First-principles data

r2SCAN+rVV10 gives TaVCSe2 [P3m1] an energy above the hull (EAH) of 71 meV per atom, a cohesion energy of 6.10 eV per atom, an electronic density of states at the Fermi level N(E<sub>F</sub>) of 0.19 per eV per atom, a γ<sub>band</sub> of 2.25 mJ/(mol K²), a density of 8.26 g cm⁻³ and a SOC-corrected formation energy of -0.820 eV per atom.
r2SCAN gives Mg8PdGa2 [C2/m] an energy above the hull (EAH) of 23 meV per atom, a cohesion energy of 2.36 eV per atom, an electronic density of states at the Fermi level N(E<sub>F</sub>) of 0.29 per eV per atom, a γ<sub>band</sub> of 7.6 mJ/(mol K²) and a density of 3.37 g cm⁻³.
PBEsol+DMFT gives CoSeBr [Pmmn] an electronic heat capacity coefficient of 3.597 mJ/(mol K²).
r2SCAN gives Ca<sub>3</sub>PdAu [P2<sub>1</sub>/c] an energy above the hull (EAH) of 29 meV per atom, a cohesion energy of 3.41 eV per atom, an electronic density of states at the Fermi level N(E<sub>F</sub>) of 0.54 per eV per atom, a γ<sub>band</sub> of 6.40 mJ/(mol K²), a density of 5.15 g cm⁻³ and a SOC-corrected formation energy of -0.658 eV per atom.
PBEsol+DMFT predicts that Y<sub>2</sub>CoNi<sub>4</sub>Si<sub>3</sub> [P-4m2] has an electronic heat capacity coefficient of 50.00 mJ/(mol K²).
PBEsol+DMFT gives corundum-type V2O3 [R-3c] an electronic heat capacity coefficient of 79.40 mJ/(mol K²).
r2SCAN gives MgF2 [Pa-3] a C<sub>V</sub> at 50 K of 4.8 J/(mol K), a C<sub>V</sub> at 100 K of 21.3 J/(mol K), a C<sub>V</sub> at 200 K of 48.6 J/(mol K), a C<sub>V</sub> at 298 K of 60.6 J/(mol K), a C<sub>V</sub> at 600 K of 70.8 J/(mol K) and a C<sub>V</sub> at 1000 K of 73.2 J/(mol K). Experiment gives MgF2 (P42/mnm) a heat capacity of 61.54 J/(mol K) (298.15 K).
r2SCAN predicts that CaLaPd<sub>5</sub>P<sub>2</sub> [P4/mmm] has an energy above the hull (EAH) of 66 meV per atom, a cohesion energy of 4.63 eV per atom, an electronic density of states at the Fermi level N(E<sub>F</sub>) of 0.18 per eV per atom, a γ<sub>band</sub> of 3.78 mJ/(mol K²) and a density of 8.23 g cm⁻³.
r2SCAN gives YNiGa<sub>5</sub> [P4/mmm] an energy above the hull (EAH) of 23 meV per atom, a cohesion energy of 3.76 eV per atom, an electronic density of states at the Fermi level N(E<sub>F</sub>) of 0.37 per eV per atom, a γ<sub>band</sub> of 6.02 mJ/(mol K²) and a density of 6.85 g cm⁻³.
r2SCAN predicts that LaRuSi [P4/nmm] has an energy above the hull (EAH) of 0.0 meV per atom, a cohesion energy of 5.81 eV per atom, an electronic density of states at the Fermi level N(E<sub>F</sub>) of 0.73 per eV per atom, a γ<sub>band</sub> of 5.19 mJ/(mol K²) and a density of 6.86 g cm⁻³.
r2SCAN+U gives BaLaCrO<sub>4</sub> [I4mm] a 50 K vibrational entropy of 12.6 J/(mol K), a 100 K vibrational entropy of 44.8 J/(mol K), a 200 K vibrational entropy of 111.3 J/(mol K), a 298 K vibrational entropy of 164.5 J/(mol K), a 600 K vibrational entropy of 273.7 J/(mol K) and a 1000 K vibrational entropy of 360.5 J/(mol K).
r2SCAN predicts that ZrCuGe [Pnma] has an energy above the hull (EAH) of 5 meV per atom, a cohesion energy of 5.13 eV per atom, an electronic density of states at the Fermi level N(E<sub>F</sub>) of 0.40 per eV per atom, a γ<sub>band</sub> of 2.82 mJ/(mol K²) and a density of 7.81 g cm⁻³.